compound	space group	method	frequency of the lowest Γ-point optical mode (negative values denote imaginary frequencies) [cm⁻¹]
trigonal Ba2In6Sn	P-3m1	PET-OMat-S (machine-learned potential)	35.73